1. cubic InP (F-43m), ε<sub>biax</sub> = -2% in the (110) plane: GFN1-xTB (tight binding) lowest optical phonon frequency at Γ (imaginary shown as negative) 341.4 cm^-1